Calculated properties

According to HSE06, rock salt niobium(IV) carbide has a cell volume V (Z = 4) of 88.24 Å³.

At the PET-MAD-S 1.6 (machine-learned potential) level, Sn₂Pb₃Se₃Te₂ in No. 166 shows a cell volume V (hexagonal axes) of 926.4 Å³ and a number of atoms in the cell of 30.

According to r2SCAN+rVV10, chromium monosulfide in No. 87 has a cell volume V (16 atoms) of 272.6 Å³.

At the PBEsol level, HfZrGeO₆ in No. 156 shows a cell volume V of 91.72 Å³, a number of formula units Z of 1 and a volume per atom of 10.19 Å³.